{"formula": "PbSi4C3Ge2", "sg": "I-4m2", "xc": "SCAN", "unit cell volume (Z = 2) [Å³]": 312.7}
{"formula": "monoclinic C₂N₄S₂", "sg": "C2/m, No. 12", "xc": "r2SCAN+D3", "unit cell volume (Z = 2) [Å³]": 252.2}
{"formula": "tetragonal ScHfIr₂", "sg": "P4/mmm, No. 123", "xc": "MS1", "unit cell volume (4 atoms) [Å³]": 67.63, "volume per atom [Å³]": 16.91}
{"formula": "monoclinic Cd₃HgS₄", "sg": "Pm, No. 6", "xc": "DFT-PBE", "unit-cell volume [Å³]": 209.5, "number of formula units Z": 1}
{"formula": "NaCl-type stannous sulfide", "xc": "WC", "cell volume V (Z = 4) [Å³]": 189.9}
{"formula": "TiNbCr4", "sg": "F-43m", "xc": "hybrid DFT (HSE06)", "unit cell volume (24 atoms) [Å³]": 317.2}
{"formula": "trigonal W₂S₃Se", "sg": "P3̄m1, No. 164", "xc": "PET-OMat-S+D3(BJ) (machine-learned potential)", "unit cell volume [Å³]": 218.5, "number of formula units Z": 2}
{"formula": "cubic BaLu₂O₄", "sg": "Fd3̄m, No. 227", "xc": "r2SCAN50", "cell volume V (56 atoms) [Å³]": 927.0}